Simulation summary

* FeCo2Si3 (Pnma, no. 62): r2SCAN unit cell volume 278.2 Å³, number of formula units Z 4